Simulation summary

With r2SCAN+rVV10, we obtain for TiCCl4F4 in P-1 a density of 2.34 g/cm³ and a cohesive energy of 4.07 eV/atom.

Calculations on Ca2(PO4)I in Pbcm with r²SCAN yield an electronic permittivity by r2SCAN of 3.48.

With r2SCAN+rVV10, we obtain for Y5GeSi2 in Cmcm a highest plasma frequency of 1.73 eV and a ratio of the highest to the middle plasma frequency of 1.0.

Calculations on substitutional Bi on the Ge site in Sn2GeSTe2 in P3m1 (1 in 4) with PBEsol (remark: doubtful: it includes the strain energy of another functional's geometry) yield a substitution energy of 0.4 eV.